Simulation summary

Nb2Rh [Fmmm] was studied in PBEsol+DMFT, where its electronic specific-heat coefficient γ equals 7.977 mJ/(mol K²).
FeHf2Si2 [P4/mbm] was studied in PBEsol+DMFT, where its electronic specific-heat coefficient γ equals 11.130 mJ/(mol K²).
Within PBEsol+DMFT, NbCrN [P4/nmm] (-0.5% uniaxial strain along [110]) is found to have an electronic specific-heat coefficient γ of 2.994 mJ/(mol K²).
Sc3RuIr2Al3 [P-62m] (-3.6% uniaxial strain along [0001]) was studied in PBEsol+DMFT, where its electronic specific-heat coefficient γ equals 20.304 mJ/(mol K²).
Within PBEsol+DMFT, the (100) surface of TaPd8 [I4/mmm] (8.2 Å film) is found to have an electronic specific-heat coefficient γ of 14.067 mJ/(mol K²).
YLuCo2C2 [Fmmm] was studied in PBEsol+DMFT, where its electronic specific-heat coefficient γ equals 37.344 mJ/(mol K²).
Ta4Ni [I4/m] was studied in PBEsol+DMFT, where its electronic specific-heat coefficient γ equals 14.650 mJ/(mol K²).
Within PBEsol+DMFT, Fe6ZnSi [P-6m2] is found to have an electronic specific-heat coefficient γ of 149.60 mJ/(mol K²).
Ti4Al3 [P6/mmm] (+3% shear strain between [1-100] and [0001]) was studied in PBEsol+DMFT, where its electronic specific-heat coefficient γ equals 11.032 mJ/(mol K²).
Within PBEsol+DMFT, FeV [Pm-3m] (-3% biaxial strain in the (001) plane, other dimensions held) is found to have an electronic specific-heat coefficient γ of 23.28 mJ/(mol K²).
CuIrBr6 [C2/m] was studied in PBEsol+DMFT, where its electronic specific-heat coefficient γ equals 18.536 mJ/(mol K²).
Within PBEsol+DMFT, V3Cu [Cmmm] (at 10 GPa) is found to have an electronic specific-heat coefficient γ of 10.428 mJ/(mol K²).
RuCo4Ni3 [Pmm2] was studied in PBEsol+DMFT, where its electronic specific-heat coefficient γ equals 112.64 mJ/(mol K²).
Within PBEsol+DMFT, VSn2 [P6_422] is found to have an electronic specific-heat coefficient γ of 16.047 mJ/(mol K²).
YNi2Al3 [P6/mmm] was studied in PBEsol+DMFT, where its electronic specific-heat coefficient γ equals 8.070 mJ/(mol K²).
WRu2Zn [Fm-3m] (at 5 GPa) was studied in PBEsol+DMFT, where its electronic specific-heat coefficient γ equals 1.388 mJ/(mol K²).
Within PBEsol+DMFT, an atomically thin sheet of ZrVSe4 [P2/m] (2 layers) is found to have an electronic specific-heat coefficient γ of 27.768 mJ/(mol K²).
Within PBEsol+DMFT, ScMn2 [Fd-3m] is found to have an electronic specific-heat coefficient γ of 15.960 mJ/(mol K²).
VMo2CrN4 [P-6m2] was studied in PBEsol+DMFT, where its electronic specific-heat coefficient γ equals 11.296 mJ/(mol K²).
VCrMnGe [F-43m] was studied in PBEsol+DMFT, where its electronic specific-heat coefficient γ equals 17.540 mJ/(mol K²).
CaNiO3 [Pm-3m] was studied in PBEsol+DMFT, where its electronic specific-heat coefficient γ equals 1.620 mJ/(mol K²).
Within PBEsol+DMFT, VW [Cmmm] is found to have an electronic specific-heat coefficient γ of 5.328 mJ/(mol K²).
Within PBEsol+DMFT, layered perovskite Sr2RuO4 [I4/mmm] is found to have an electronic specific-heat coefficient γ of 18.676 mJ/(mol K²). In the lab, it shows a Sommerfeld coefficient of 38.01 mJ/(mol K²) (normal state).
Co2Ga2Se5 [P-3m1] (at 3 GPa) was studied in PBEsol+DMFT, where its electronic specific-heat coefficient γ equals 42.453 mJ/(mol K²).